DFT results

Compound; Space group; Theory; Result
MnCuAl; #129; r2SCAN meta-GGA; volume of the unit cell (Z = 2) 78.66 Å³
AlNi2Cu3; #191; HSE12s; volume of the conventional unit cell (Z = 1) 76.62 Å³
Ag2CdSnSeS3; #7; r2SCAN meta-GGA; "unit cell volume 406.9 Å³; number of atoms in the cell 16; volume per atom 25.43 Å³"
C; #227; DFT-LDA; unit cell volume (8 atoms) 44.28 Å³
La3ONTe2; #62; r²SCAN+rVV10; "cell volume 753.2 Å³; number of formula units Z 4"
K2CaPbBr6; R3; DFT (PBEsol); "unit cell volume (hexagonal axes) 1068 Å³; number of formula units Z 3"
Ti3GeO8; #6; PET-OMAD-S (machine-learned potential); "volume of the unit cell 193.7 Å³; number of atoms in the cell 12"
FeRhNi2; #225; MACE-MPA-0 (machine-learned potential); "cell volume V 198.7 Å³; number of formula units Z 4"